With r2SCAN, we obtain for SmMnSbO (space group P4/nmm, #129) a Curie Weiss temperature without 4f moments of -2380 K.